DFT results

When TlCu3Se2 (C2/m) is calculated with HSE06+SOC, the intrinsic thermopower along the third most conductive direction at 300 K is -552 μV/K, the intrinsic thermopower along the third most conductive direction at 600 K is -471 μV/K and the intrinsic thermopower along the third most conductive direction at 900 K is -404 μV/K.